Simulation summary

At the MACE-MPA-0 (machine-learned potential) level, hexagonal TiFe6Ge6 in No. 191 shows a cell volume V (13 atoms) of 175.4 Å³.
At the DFT-PBEsol level, Zn2SiGeP4 in Pm shows a cell volume V of 154.8 Å³ and a number of formula units Z of 1.
According to DFT-PBEsol, Pa2GeAsTe2 in P42/mmc has a cell volume V (12 atoms) of 289.1 Å³.
At the MACE-MPA-0 (machine-learned potential) level, orthorhombic BaSrAl8 in No. 65 shows a cell volume V of 458.8 Å³ and a number of formula units Z of 2.
According to DFT-HSE06, hexagonal SrAl2P2 in No. 194 has a cell volume V (Z = 2) of 227.1 Å³.
According to DFT (LDA), Co2Zn2Ge in P-3m1 has a cell volume V (Z = 1) of 63.98 Å³ and a volume per atom of 12.80 Å³.
At the DFT-PBEsol level, cubic RbNa2P in No. 225 shows a cell volume V of 391.7 Å³ and a number of atoms in the cell of 16.
At the r²SCAN+rVV10 level, orthorhombic BaInS2Br in No. 20 shows a cell volume V of 622.6 Å³, a number of formula units Z of 4 and a volume per atom of 31.13 Å³.
According to DFT-r2SCAN, K3CuSb2 in P21 has a cell volume V (Z = 4) of 879.4 Å³ and a volume per atom of 36.64 Å³.
At the r²SCAN+rVV10 level, tetragonal LuOsC in No. 123 shows a cell volume V (3 atoms) of 45.03 Å³.
At the DFT (LDA) level, NiCd in P-6m2 (remark: doubtful) shows a cell volume V of 28.65 Å³ and a number of atoms in the cell of 2.
At the DFT-r2SCAN level, hexagonal BaPt3Au2 in No. 191 shows a cell volume V (6 atoms) of 121.9 Å³.
According to PET-OMat-S (machine-learned potential), tetragonal PtNi2Ge3 in No. 123 has a cell volume V (Z = 1) of 85.21 Å³.
At the DFT-PBEsol level, MgAu4P2 in P42/mnm shows a cell volume V of 251.2 Å³ and a number of formula units Z of 2.
At the DFT-r2SCAN level, orthorhombic Na3PSe4 in No. 31 shows a cell volume V (Z = 2) of 475.6 Å³.
At the PBE+U level, orthorhombic Gd2Ni3Si5 in No. 72 shows a cell volume V of 612.4 Å³, a number of formula units Z of 4 and a volume per atom of 15.31 Å³.